Calculated properties

## Hf4Fe (No. 87), under 6 GPa pressure
DFT-r2SCAN results
lowest ω_opt(Γ) (< 0 if imaginary): 40.63 cm-1

## Pd2Ga2Ge (No. 164)
MACE-MPA-0 (machine-learned potential) results
lowest ω_opt(Γ) (< 0 if imaginary): 71.03 cm-1

## yttrium orthoniobate (YNbO4) (No. 65)
r²SCAN+D3(BJ) results
lowest ω_opt(Γ) (< 0 if imaginary): -191.3 cm-1
ε∞ (isotropic average): 4.819
static refractive index n(0) averaged over directions: 2.195

## ZrZnIn2 (No. 123)
DFT-PBEsol results
lowest ω_opt(Γ) (< 0 if imaginary): 108.4 cm-1